Calculated properties

r2SCAN predicts that Sr4Ir6O19 [I23] has a sulfidation energy with H2S of -5.81 eV per H₂S.